Simulation summary

orthorhombic Ba1 Mg5 Pd2 in Immm, orthorhombic by r2SCAN+rVV10 → conventional cell volume 377.6 Å³, number of formula units Z 2, volume per atom 23.60 Å³
La2W2C3 in C2/m by SevenNet-l3i5 (machine-learned potential) → unit-cell volume 242.1 Å³, number of atoms in the cell 14